Calculated properties

[r²SCAN] ErNi2B2C (I4/mmm): resistivity times mean free path along worst axis = 10.7 ×10⁻¹⁶ Ω m²